| compound | space group | theory | magnetic moment [μB per formula unit] |
|---|---|---|---|
| zirconium tantalum carbide ZrTaC2 | #166 | r²SCAN | 0.00 |
| Ti5SiSb2 | #140 | r²SCAN | 0.00 |